According to r2SCAN, monoclinic LaAg3In2 (C2/m) has a density of states at the Fermi level of 0.34 per eV per atom.

At the r²SCAN+rVV10 level, tetragonal CuAu2InTe4 (I-42m) shows a density of states at the Fermi level of 0.56 per eV per atom.

According to r²SCAN+U, trigonal Cs3NaPu2Cl9 (P-3m1) has a density of states at the Fermi level of 0.38 per eV per atom.

According to r2SCAN, orthorhombic Sr2Rh3Sb4 (Fmmm) has a density of states at the Fermi level of 0.42 per eV per atom.

At the r²SCAN+rVV10 level, tetragonal La2SbTe (P4/mmm) shows a density of states at the Fermi level of 0.41 per eV per atom.

According to r2SCAN, hexagonal ZrNiIr (P6_3/mmc) has a density of states at the Fermi level of 0.53 per eV per atom.

According to r2SCAN, tetragonal CrFe2Ir9 (P4/mmm) has a density of states at the Fermi level of 0.85 per eV per atom.

At the r2SCAN level, tetragonal Nb5Mo4Cr (P4/mmm) shows a density of states at the Fermi level of 0.70 per eV per atom.

According to r2SCAN, orthorhombic Ba2SrGe6 (Immm) has a density of states at the Fermi level of 0.29 per eV per atom.

At the r2SCAN level, trigonal ordered Ba0.5Sr0.5InGe (P-3m1) shows a density of states at the Fermi level of 0.39 per eV per atom.

At the r2SCAN level, monoclinic Ag5Zn4Ga2 (C2/m) shows a density of states at the Fermi level of 0.24 per eV per atom.

At the r2SCAN level, hexagonal TmAgSn (P6_3mc) shows a density of states at the Fermi level of 0.13 per eV per atom.

At the r2SCAN level, hexagonal SrLaPt8B2 (P6/mmm) shows a density of states at the Fermi level of 0.31 per eV per atom.

At the r2SCAN level, orthorhombic TiFeSi (Pnma) shows a density of states at the Fermi level of 0.25 per eV per atom.

At the r2SCAN level, tetragonal Hf2ZrInB (P4/mmm) shows a density of states at the Fermi level of 0.49 per eV per atom.

At the r2SCAN level, Pd2AgGa8 (C2/m) shows a density of states at the Fermi level of 0.28 per eV per atom.